Computed values

Within DFT-r2SCAN, ScHfRh2 [No. 123] is found to have a Re(ε) at 633 nm of -2.5 and an imaginary part of the dielectric function at 633 nm of 9.9.

In5Ga2 [No. 127] was studied in DFT-r2SCAN, where its Re(ε) at 633 nm equals -46 and its imaginary part of the dielectric function at 633 nm equals 14.

Within r2SCAN+rVV10, LaIrIn2Te [No. 123] is found to have a Re(ε) at 633 nm of 15 and an imaginary part of the dielectric function at 633 nm of 9.6.

Within DFT-r2SCAN, LaZn10Al2 [No. 69] is found to have a Re(ε) at 633 nm of -19 and an imaginary part of the dielectric function at 633 nm of 47.